First-principles data

Within DFT (LDA), CsO (Cmce) is found to have a cell volume V of 383.1 Å³ and a number of atoms in the cell of 16.

Within r2SCAN+rVV10, HfCuGeAs (P4/nmm) is found to have a unit cell volume of 129.4 Å³ and a number of formula units Z of 2.

PrMg2 (P4/nmm) was studied in DFT-r2SCAN, where its volume of the conventional unit cell equals 326.9 Å³ and its number of atoms in the cell equals 12.

Within BEEF-vdW, Ta2AgCl12 (P-1) is found to have a volume of the conventional unit cell of 432.4 Å³ and a number of atoms in the cell of 15.

Within DFT-HSE06, Rb2LiScH6 (Fm-3m) is found to have a unit-cell volume (40 atoms) of 610.7 Å³.

TaNb3V6Al2 (R3m) was studied in PET-OMat-S (machine-learned potential), where its volume of the unit cell (hexagonal axes, 36 atoms) equals 553.1 Å³ and its volume per atom equals 15.36 Å³.

Within TM, KTiTe2 (R3m) is found to have a conventional cell volume (hexagonal axes) of 349.4 Å³ and a number of atoms in the cell of 12.

Within MEAM (force field), MnFe2Co (P4mm) is found to have a volume of the unit cell of 46.55 Å³ and a number of atoms in the cell of 4.

BaCa7Zr12O32 (Cm) was studied in DFT-r2SCAN, where its conventional cell volume equals 1516 Å³, its number of formula units Z equals 2 and its volume per atom equals 14.58 Å³.

ZrCoH6 (F-43m) was studied in DFT-r2SCAN, where its unit cell volume (32 atoms) equals 239.7 Å³.

Ca3AgRuO6 (C2) was studied in DFT-r2SCAN, where its volume of the conventional unit cell (22 atoms) equals 306.2 Å³ and its volume per atom equals 13.92 Å³.

Ba2HgTe (Fm-3m) was studied in DFT-PBEsol, where its volume of the unit cell equals 556.0 Å³ and its number of formula units Z equals 4.

Mg6As (Pm) was studied in DFT-r2SCAN, where its unit cell volume equals 1729 Å³ and its number of atoms in the cell equals 77.

Mg2Y3Sn (P-3m1) was studied in DFT-PBEsol, where its unit cell volume (6 atoms) equals 154.5 Å³ and its volume per atom equals 25.75 Å³.

Within DFT-r2SCAN, BaTi3O7 (C2/m) is found to have a unit cell volume (Z = 4) of 533.3 Å³.

Ho2GaSi (P21/m) was studied in DFT-PBEsol, where its volume of the conventional unit cell equals 173.0 Å³ and its number of formula units Z equals 2.

Within DFT-PBEsol, Ta4Nb2MoW5 (I4mm) is found to have a volume of the conventional unit cell (Z = 2) of 395.1 Å³.

Within DFT-r2SCAN, HfNbZn6 (P4/mmm) is found to have a volume of the unit cell (Z = 1) of 123.2 Å³ and a volume per atom of 15.40 Å³.

Within DFT-r2SCAN, TaNbPd4 (Cmmm) is found to have a cell volume of 190.1 Å³, a number of formula units Z of 2 and a volume per atom of 15.84 Å³.

HfZr3S8 (P-4m2) was studied in DFT-PBE, where its conventional cell volume (12 atoms) equals 249.5 Å³.

CrCo7 (P4/mmm) was studied in DFT-r2SCAN (remark: doubtful), where its unit cell volume (Z = 1) equals 89.44 Å³.

AgMnO4 (Cmcm) was studied in DFT-r2SCAN, where its unit cell volume equals 343.4 Å³ and its number of atoms in the cell equals 24.

Within DFT-r2SCAN, LiBeSb (P63mc) is found to have a unit-cell volume (6 atoms) of 101.6 Å³ and a volume per atom of 16.93 Å³.

ScV3Ru4 (P4/mmm) was studied in PET-OMat-S (machine-learned potential), where its volume of the conventional unit cell equals 113.9 Å³, its number of formula units Z equals 1 and its volume per atom equals 14.23 Å³.

K2AgSbO4 (I-4) was studied in r2SCAN+D3(BJ), where its cell volume (16 atoms) equals 284.8 Å³ and its volume per atom equals 17.80 Å³.

TaNbGe (P-62m) was studied in DFT-PBEsol, where its unit cell volume equals 149.8 Å³ and its number of atoms in the cell equals 9.

La2Ni2Zn (Immm) was studied in DFT-r2SCAN, where its cell volume V equals 203.4 Å³ and its number of atoms in the cell equals 10.

chalcopyrite CuTlSe2 was studied in PET-OMAD-S (machine-learned potential), where its unit-cell volume (Z = 4) equals 401.4 Å³.

ZrSnGe (P4/nmm) was studied in DFT-r2SCAN, where its unit cell volume (Z = 2) equals 128.6 Å³.

Within DFT-r2SCAN, Pt8Ir2Te3Se17 (Pm) is found to have a cell volume of 708.0 Å³ and a number of formula units Z of 1.

Within HSE06+D3(BJ), NbTeSe4 (C2/c) is found to have a unit cell volume (Z = 4) of 555.5 Å³.

Within DFT-PBE, CuAu-ordered Ga2AsP is found to have a unit cell volume of 90.38 Å³ and a number of formula units Z of 1.